Simulation summary

Q: What does PET-MAD-S 1.6 (machine-learned potential) give for monoclinic HfO2?
A: The cell volume (Z = 4) is 138.8 Å³.

Task: estimate the PET-MAD-S 1.6 (machine-learned potential) result for Zn3SeTe2 (P3m1).
Answer: cell volume 159.4 Å³ and number of formula units Z 1

Q: What does rev-vdW-DF2 give for Nb3WTe2S6 (Imm2)?
A: The cell volume is 502.3 Å³ and the number of formula units Z is 2.

Task: estimate the PET-OMAD-S (machine-learned potential) result for B2 VRu (Pm-3m).
Answer: cell volume (2 atoms) 26.18 Å³ and volume per atom 13.09 Å³

Task: estimate the r2SCAN+rVV10 result for CoAgAl2 (Cmme).
Answer: cell volume (Z = 4) 217.8 Å³

Task: estimate the GGA-PBEsol result for TaPtGa (F-43m).
Answer: cell volume 215.3 Å³ and number of atoms in the cell 12

Q: What does r2SCAN+rVV10 give for Zn8(ClO4)(NO3)15 (R3)?
A: The cell volume (hexagonal axes, Z = 3) is 2586 Å³.

Q: What does r2SCAN meta-GGA give for Zn2Sn2Sb3P (C2)?
A: The cell volume (16 atoms) is 465.1 Å³.

Task: estimate the PET-OMAD-S (machine-learned potential) result for BaAg2Se2 (P-3m1).
Answer: cell volume (Z = 1) 127.3 Å³ and volume per atom 25.47 Å³

Task: estimate the GGA-PBEsol result for ordered Ca2CdSb0.5As0.5Bi (Cm).
Answer: cell volume 563.3 Å³, number of atoms in the cell 20 and volume per atom 28.17 Å³

Task: estimate the r2SCAN meta-GGA result for K6Si2O7 (P21/c).
Answer: cell volume (30 atoms) 508.4 Å³

Q: What does GGA-PBEsol give for ordered Ru2Ge0.5Si0.5 (P4/mmm)?
A: The cell volume (6 atoms) is 89.27 Å³.

Task: estimate the r2SCAN meta-GGA result for Ac2ScGaO6 (Fm-3m).
Answer: cell volume 518.4 Å³, number of atoms in the cell 40 and volume per atom 12.96 Å³

Q: What does PBEsol+D3(BJ) give for Zn2GeO4 (I-42m)?
A: The cell volume is 180.2 Å³ and the number of formula units Z is 2.

Q: What does r2SCAN meta-GGA give for NiPd5Ga2 (Pbam)?
A: The cell volume (16 atoms) is 226.9 Å³ and the volume per atom is 14.18 Å³.

Task: estimate the MACE-MPA-0 (machine-learned potential) result for V2O3 (Pnma).
Answer: cell volume 200.1 Å³ and number of formula units Z 4

Task: estimate the vdW-DF3-opt2 result for LaSBr (P21/c).
Answer: cell volume 347.6 Å³, number of atoms in the cell 12 and volume per atom 28.97 Å³

Task: estimate the GGA-PBEsol result for CoPdNiSi6 (Imm2).
Answer: cell volume (18 atoms) 245.4 Å³

Q: What does HSE06 hybrid DFT give for SrCaCdAsP (Cmc2_1)?
A: The cell volume is 516.6 Å³ and the number of atoms in the cell is 20.

Q: What does r2SCAN meta-GGA give for BaSr4Ag (P2_1/m)?
A: The cell volume is 616.0 Å³ and the number of atoms in the cell is 12.

Q: What does GGA-PBE give for Cr4MnBi2 (I4/mcm)?
A: The cell volume (Z = 4) is 481.9 Å³.

Q: What does PET-OMat-S (machine-learned potential) give for Cr3TaCN3 (P3m1)?
A: The cell volume is 72.52 Å³ and the number of atoms in the cell is 8.

Q: What does GGA-PBEsol give for Ca2CdPt4Ge3 (P-4m2)?
A: The cell volume (10 atoms) is 190.5 Å³.

Q: What does GGA-PBEsol give for MgSc2Ga2 (P4/mbm)?
A: The cell volume is 194.0 Å³, the number of formula units Z is 2 and the volume per atom is 19.40 Å³.